DFT results

formula  symmetry  method  remark  result
hexagonal Sc3In  -  PBEsol  -  volume of the conventional unit cell 178.6 Å³; number of formula units Z 2; volume per atom 22.32 Å³
Li4CoRuO6  C2, no. 5  r2SCAN+U  -  volume of the conventional unit cell (Z = 2) 203.5 Å³
BC8 Si  -  r2SCAN  -  volume of the conventional unit cell 293.8 Å³; number of atoms in the cell 16
Al2BP3  P3m1, no. 156  BLYP  -  volume of the conventional unit cell 113.5 Å³; number of atoms in the cell 6
Pu  P21/m  PBEsol  doubtful  volume of the conventional unit cell (16 atoms) 271.0 Å³; volume per atom 16.94 Å³
Rb2RuCl4F2  C2/m, no. 12  r2SCAN+rVV10  -  volume of the conventional unit cell 437.9 Å³; number of atoms in the cell 18
MoIr5RhGa  Pmmm, no. 47  r2SCAN  -  volume of the conventional unit cell 113.8 Å³; number of atoms in the cell 8
SrZnIn3  Cmcm  r2SCAN  -  volume of the conventional unit cell (20 atoms) 519.4 Å³; volume per atom 25.97 Å³
CsSiN2H  Cmce, no. 64  r2SCAN+rVV10  -  volume of the conventional unit cell (Z = 8) 610.4 Å³
Cs2SiTe3  P42/m  r2SCAN+rVV10  -  volume of the conventional unit cell (Z = 4) 1118 Å³; volume per atom 46.59 Å³
La3Zn3SiGe2  R32, no. 155  r2SCAN  -  volume of the conventional unit cell (hexagonal axes) 621.5 Å³; number of formula units Z 3; volume per atom 23.02 Å³
Ba3CaSe4  P4/mmm  PET-OMat-S (machine-learned potential)  -  volume of the conventional unit cell 280.1 Å³; number of atoms in the cell 8